Computed values

FeAlBP$_3$O$_{12}$ (No. 173) / r²SCAN+U / conventional cell volume: 401.0 Å³ / number of atoms in the cell: 36
PbSnSeTe (No. 123) / PBEsol / volume of the conventional unit cell: 119.6 Å³ / number of atoms in the cell: 4
Zr$_2$P (No. 129) / r²SCAN / conventional cell volume (6 atoms): 111.7 Å³ / volume per atom: 18.61 Å³
CrWN$_2$ (No. 164) / PBEsol (remark: doubtful) / conventional cell volume (16 atoms): 144.4 Å³
Er$_2$Sn$_2$O$_7$ (No. 227) / r²SCAN / unit cell volume (Z = 8): 1101 Å³ / volume per atom: 12.51 Å³
ZnS (No. 156) / r²SCAN / unit cell volume (Z = 20): 782.7 Å³ / volume per atom: 19.57 Å³
CdMnO$_2$ (No. 160) / PBE (remark: not the ground state) / unit cell volume (hexagonal axes, Z = 3): 181.5 Å³ / volume per atom: 15.12 Å³
FePd$_2$Ni$_6$ (No. 12) / PBEsol / volume of the unit cell: 207.5 Å³ / number of formula units Z: 2
Sr$_4$Pt$_2$Pd (No. 166) / r²SCAN / unit cell volume (hexagonal axes, Z = 3): 595.0 Å³
COS (No. 160) / rVV10 / unit cell volume (hexagonal axes): 181.8 Å³ / number of atoms in the cell: 9 / volume per atom: 20.20 Å³
Hf$_5$ScAu$_8$ (No. 38) / PBEsol / unit cell volume: 518.2 Å³ / number of atoms in the cell: 28
AcFeTeO$_6$ (No. 163) / r²SCAN+U / unit cell volume (18 atoms): 256.3 Å³
K$_2$Cd(CN)$_4$ (No. 227) / revPBE / volume of the conventional unit cell: 2382 Å³ / number of formula units Z: 8
InGa$_5$Sb$_6$ (No. 146) / PET-OMAD-S (machine-learned potential) / cell volume V (hexagonal axes, Z = 3): 1061 Å³
CuMoF$_6$ (No. 143) / CHGNet 0.3.0 (machine-learned potential) / unit cell volume (Z = 3): 341.8 Å³
NbTi$_5$C$_6$ (No. 164) / PET-OMat-S (machine-learned potential) / conventional cell volume: 125.0 Å³ / number of formula units Z: 1
Rh5AuC4 (P-3m1) / r²SCAN / cell volume (10 atoms): 116.8 Å³ / volume per atom: 11.68 Å³
Hf$_2$Nb$_4$CN$_5$ (No. 156) / PBEsol / conventional cell volume (Z = 1): 131.0 Å³
CoAgCu2 (R3m) / PBEsol / conventional cell volume (hexagonal axes): 151.2 Å³ / number of formula units Z: 3 / volume per atom: 12.60 Å³
NH4B6PO10(OH)4·H2O (P-1) / r²SCAN+rVV10 / unit cell volume (66 atoms): 599.9 Å³
Sr4Ca5Mg2 (P2/m) / r²SCAN / unit cell volume (11 atoms): 489.0 Å³ / volume per atom: 44.45 Å³
ScTiIr (No. 189) / PBEsol / volume of the conventional unit cell (Z = 3): 158.7 Å³
MoRu$_2$ (No. 63) / PBEsol / volume of the unit cell: 167.8 Å³ / number of formula units Z: 4
NaAg$_2$PtBr$_8$ (No. 10) / r²SCAN+rVV10 / unit cell volume (12 atoms): 322.1 Å³
AlGaS$_2$Te (No. 9) / PET-OMAD-S (machine-learned potential) / unit cell volume (20 atoms): 499.8 Å³ / volume per atom: 24.99 Å³
CoZn (No. 187) / PBEsol / unit cell volume (2 atoms): 23.23 Å³
K$_2$H$_2$S (No. 15) / SCAN+rVV10 / unit cell volume: 398.6 Å³ / number of formula units Z: 4
Ni9Sn (P4/mmm) / r²SCAN / volume of the unit cell: 227.0 Å³ / number of formula units Z: 2
K3BiTe4 (I-43m) / r²SCAN / unit-cell volume (Z = 2): 628.4 Å³ / volume per atom: 39.27 Å³
TaCr$_2$ (No. 227) / PBEsol / unit-cell volume: 322.3 Å³ / number of formula units Z: 8 / volume per atom: 13.43 Å³
rutile PdF$_2$ / PBE / volume of the conventional unit cell: 87.06 Å³ / number of formula units Z: 2 / volume per atom: 14.51 Å³
Ti5In (P-62m) / PBEsol / volume of the conventional unit cell: 103.9 Å³ / number of formula units Z: 1